When hexagonal CaAuB in P-6m2 is calculated with PET-OMat-S (machine-learned potential), the formation energy is -0.14 eV/atom.
We ran r2SCAN+SOC on tetragonal SrAgZnGe2 in I-4m2 (remark: doubtful: it includes the strain energy of another functional's geometry) and found that its formation energy is -0.40 eV/atom.
When tetragonal CaLaIr4Ga4 in P4/mmm is calculated with r2SCAN, the formation energy is -0.73 eV/atom.
We ran r2SCAN on tetragonal Mn3Pt12Zn in P4/mmm and found that its formation energy is -0.48 eV/atom.
When orthorhombic TlVS2 in Amm2 is calculated with r2SCAN, the formation energy is -0.87 eV/atom.
We ran PET-MAD-S 1.6+D3(BJ) (machine-learned potential) on trigonal Ca2Al2S5 in P-3m1 and found that its formation energy is -1.81 eV/atom.
When triclinic RbHg2TcBr8 in P-1 is calculated with r2SCAN+rVV10, the formation energy is -0.77 eV/atom.
We ran HSE06 on tetragonal In2AlGaTe4 in I-42m and found that its formation energy is -0.42 eV/atom.
When triclinic C16H14BrNO2S2 in P-1 is calculated with r2SCAN+rVV10, the formation energy is -0.04 eV/atom.
When triclinic Li2LaAlH8 in P-1 is calculated with r2SCAN, the formation energy is -0.39 eV/atom.
When a randomly mixed alloy of Ca(VxAl1−x)2O4 (x = 0.625) in Pnma is calculated with r2SCAN+U, the formation energy is -3.01 eV/atom.
We ran r2SCAN on trigonal Ba3ZrNb2O9 in P-3m1 and found that its formation energy is -3.26 eV/atom.
We ran r2SCAN on Ca2Mg5Ag3 in Cmc21 and found that its formation energy is -0.18 eV/atom.
When orthorhombic Sn2PbCdTe4 in Cmmm is calculated with r2SCAN, the formation energy is -0.36 eV/atom.
We ran r2SCAN+rVV10 on monoclinic K2PbS2 in P21/c and found that its formation energy is -1.06 eV/atom.
We ran r2SCAN on tetragonal Rh2NiSb in I4/mmm and found that its formation energy is -0.26 eV/atom.
When A15 Mo3Ge is calculated with r2SCAN, the formation energy is -0.16 eV/atom. In experiments on it, the formation enthalpy is -0.0544 eV/atom.
When tetragonal AgAl3As2Te2 in P-4m2 is calculated with r2SCAN+rVV10, the formation energy is -0.47 eV/atom.
When LiTi3N4 in Cmmm is calculated with r2SCAN, the formation energy is -1.72 eV/atom.
We ran r2SCAN on cubic Cu3TiSe4 in P-43m and found that its formation energy is -0.64 eV/atom.
When orthorhombic Na3LiI4 in Cmmm is calculated with r2SCAN+rVV10, the formation energy is -1.44 eV/atom.
When monoclinic CsHTe in P21/m is calculated with SCAN (remark: doubtful: it includes the strain energy of another functional's geometry), the formation energy is -0.65 eV/atom.
When ZrRhIn2 in Cmcm is calculated with r2SCAN, the formation energy is -0.52 eV/atom.
When orthorhombic AuAg in Imma is calculated with MS-B86bl (remark: doubtful: it includes the strain energy of another functional's geometry), the formation energy is -0.06 eV/atom. Experimentally, Ag0.5Au0.5 (alloy, Fm-3m) has a formation enthalpy of -0.95 kcal/mol (solid solution).